DFT results

CrB-type VB (No. 63); PBEsol+DMFT; electronic heat capacity coefficient γ: 1.820 mJ/(mol K²)